Computed values

r2SCAN with spin–orbit coupling gives CsCuO [Cmcm, #63] (remark: The undoped crystal's own electrons and holes change the coefficient by 10 μV/K or more up to 10¹⁸ per cm³ at 900 K, and the second set's often at heavier doping and lower temperature too. Those values hang on the gap, and on giving electrons and holes the same relaxation time. r2SCAN usually makes a gap too narrow. HSE06 gives these bands a gap of 2.20 eV) an undoped Seebeck coefficient at 600 K in the density-of-states scattering model of -534 uV/K and an undoped Seebeck coefficient at 900 K in the density-of-states scattering model of -337 uV/K. HSE06 with spin–orbit coupling predicts that PtS2 (platinum disulfide) [R-3m, #166] has an undoped Seebeck coefficient at 900 K in the density-of-states scattering model of -296 uV/K. r2SCAN with spin–orbit coupling predicts that Sr2ScAlSe5 [Cmc21] has an undoped Seebeck coefficient at 900 K in the density-of-states scattering model of -652 uV/K. HSE06 with spin–orbit coupling gives Ag2ZnSnS4 [I-42m] an undoped Seebeck coefficient at 900 K in the density-of-states scattering model of -735 uV/K. HSE06 with spin–orbit coupling gives ZnInAsTe [R3m, #160] an undoped Seebeck coefficient at 600 K in the density-of-states scattering model of -671 uV/K and an undoped Seebeck coefficient at 900 K in the density-of-states scattering model of -442 uV/K. HSE06 with spin–orbit coupling predicts that ordered W0.875Mo0.125Se2 [P-6m2, #187] has an undoped Seebeck coefficient at 900 K in the density-of-states scattering model of 282 uV/K. r2SCAN with spin–orbit coupling predicts that ordered Cd0.5Zn0.5Te [R3m, #160] has an undoped Seebeck coefficient at 600 K in the density-of-states scattering model of -844 uV/K and an undoped Seebeck coefficient at 900 K in the density-of-states scattering model of -570 uV/K. r2SCAN with spin–orbit coupling gives CuAsO3 [R-3, #148] (remark: The undoped crystal's own electrons and holes change the coefficient by 10 μV/K or more up to 10²¹ per cm³ at 300 K, up to 10²¹ at 600 K and up to 10²¹ at 900 K, and the second set's often at heavier doping and lower temperature too. Those values, of which some even have their sign reversed, hang on the overlap, and on giving electrons and holes the same relaxation time. r2SCAN can close a real gap. HSE06 gives these bands a gap of 0.80 eV; The holes are so heavy that they may hop rather than move in bands, which the calculation assumes) an undoped Seebeck coefficient at 300 K in the density-of-states scattering model of -74 uV/K, an undoped Seebeck coefficient at 600 K in the density-of-states scattering model of -63 uV/K and an undoped Seebeck coefficient at 900 K in the density-of-states scattering model of -55 uV/K.